DFT results

| Crystal | Space group | experiment | Theory | Remark | Result |
|---|---|---|---|---|---|
| rhombohedral FrGdPo2 | R-3m | - | r²SCAN+rVV10 | - | hull distance 0.0 meV per atom; crystallographic density Dx 7.71 g/cm3; formation energy with SOC -1.249 eV atom⁻¹ |
| beta-BiI | - | formation enthalpy -13.33 kcal/mol (298 K) | r²SCAN+rVV10 | - | hull distance 12 meV per atom; energy of cohesion 2.33 eV atom⁻¹; crystallographic density Dx 6.89 g/cm3; formation energy with SOC -0.292 eV atom⁻¹ |
| monoclinic C4H12N6NiS2 | P21/c | - | r²SCAN+rVV10 | - | hull distance 178 meV per atom; energy of cohesion 4.07 eV atom⁻¹; crystallographic density Dx 1.94 g/cm3 |
| trigonal CsErNb6Br18 | P-31c | - | r²SCAN+rVV10 | 4f levels left out | hull distance 0.0 meV per atom; crystallographic density Dx 5.18 g/cm3 |
| Cd2Ti3O8 | C2/m | - | r2SCAN | - | hull distance 12 meV per atom; energy of cohesion 5.71 eV atom⁻¹; crystallographic density Dx 5.27 g/cm3 |
| orthorhombic RbPm2F7 | Cmmm | - | r2SCAN | 4f levels left out | hull distance 74 meV per atom; crystallographic density Dx 4.44 g/cm3 |
| triclinic Tl2PbAuBr6 | P-1 | - | r²SCAN+rVV10 | - | hull distance 93 meV per atom; energy of cohesion 2.73 eV atom⁻¹; crystallographic density Dx 6.43 g/cm3; formation energy with SOC -0.618 eV atom⁻¹ |
| orthorhombic AgRhGeS4 | Imma | - | r2SCAN | - | hull distance 0.0 meV per atom; energy of cohesion 3.91 eV atom⁻¹; crystallographic density Dx 5.19 g/cm3 |
| triclinic C17H15N3O4S | P-1 | - | r²SCAN+rVV10 | - | hull distance 319 meV per atom; energy of cohesion 4.98 eV atom⁻¹; crystallographic density Dx 1.57 g/cm3 |
| triclinic LiMoS2 | P-1 | - | r2SCAN | - | hull distance 12 meV per atom; energy of cohesion 4.42 eV atom⁻¹; crystallographic density Dx 4.50 g/cm3 |
| trigonal CaCu2S2 | P-3m1 | - | r2SCAN | - | hull distance 17 meV per atom; energy of cohesion 4.26 eV atom⁻¹; crystallographic density Dx 4.49 g/cm3 |
| trigonal BaRuV2O8 | P-3 | - | r2SCAN | - | hull distance 39 meV per atom; energy of cohesion 5.76 eV atom⁻¹; crystallographic density Dx 4.34 g/cm3 |
| monoclinic Cs2HAsO4·2H2O | P21/c | - | r2SCAN | - | hull distance 0.0 meV per atom; energy of cohesion 3.79 eV atom⁻¹; crystallographic density Dx 3.64 g/cm3 |
| triclinic FeH2C8O8F12 | P-1 | - | r²SCAN+U+rVV10 | - | hull distance 166 meV per atom; crystallographic density Dx 2.31 g/cm3 |
| monoclinic Li3GaF6 | - | - | r2SCAN | - | hull distance 0.0 meV per atom; energy of cohesion 4.38 eV atom⁻¹; crystallographic density Dx 3.40 g/cm3 |
| monoclinic C13H13ClFNO6 | P21 | - | r²SCAN+rVV10 | - | hull distance 355 meV per atom; energy of cohesion 4.77 eV atom⁻¹; crystallographic density Dx 1.61 g/cm3 |